| Formula | Symmetry | Method | Result |
|---|---|---|---|
| HfNiTi2Si4 | Pm | r2SCAN+SOC | volume of the unit cell (Z = 1) 121.5 Å³ |
| MgCAg3 | Pm-3m | MACE-MPA-0 (machine-learned potential) | unit cell volume (5 atoms) 84.09 Å³; volume per atom 16.82 Å³ |
| LaV2Al20 | Fd-3m | BEEF-vdW | cell volume V (184 atoms) 3089 Å³ |
| NaSrAs | F-43m | PET-OMat-S+D3(BJ) (machine-learned potential) | volume of the unit cell (Z = 4) 362.0 Å³ |
| Ba2NI | R-3m | LAK | unit cell volume (hexagonal axes, 12 atoms) 402.5 Å³; volume per atom 33.54 Å³ |
| TaSi7C2Ge6 | Imm2 | GFN1-xTB (tight binding) | unit cell volume 622.6 Å³; number of atoms in the cell 32; volume per atom 19.46 Å³ |
| MgPb3Hg2Te6 | C2 | HSE06 | unit cell volume 986.4 Å³; number of atoms in the cell 24 |
| CdGaON | Pca2_1 | HSE06 | conventional cell volume 214.7 Å³; number of atoms in the cell 16 |
| ScIn2Bi2As | P-6m2 | LDA | cell volume V 201.9 Å³; number of atoms in the cell 6 |
| Al2BiSbTe4 | P2/m | HSE06 | cell volume 220.8 Å³; number of atoms in the cell 8 |
| Zn2Sc3AlO8 | R-3m | PBEsol | unit cell volume (hexagonal axes, Z = 3) 469.3 Å³ |
| TaNbO5 | P4/nmm | PET-OMAD-S (machine-learned potential) | conventional cell volume 197.3 Å³; number of formula units Z 2 |
| wurtzite BeO | - | PBEsol | unit cell volume 27.55 Å³; number of atoms in the cell 4 |
| CuGa3As2Te2 | P-4m2 | MS2 | unit cell volume (Z = 1) 198.1 Å³ |
| Cd3Te2Se | Cmc2_1 | r2SCAN+rVV10 | volume of the conventional unit cell (24 atoms) 778.8 Å³ |
| MoWPt10 | C2/m | PET-OMAD-S (machine-learned potential) | unit cell volume 359.9 Å³; number of formula units Z 2 |